Computed values

Crystal, Space group, Method, Highest phonon energy [meV]
PdPt2Zn3, "P4/mmm, no. 123", r2SCAN meta-GGA, 28
TiPt5Ga, "P4/mmm, no. 123", PBEsol+SOC, 34
V6RhGa, "Pm-3, no. 200", r2SCAN meta-GGA, 39
ScPdGa, "Pnma, no. 62", r2SCAN meta-GGA, 33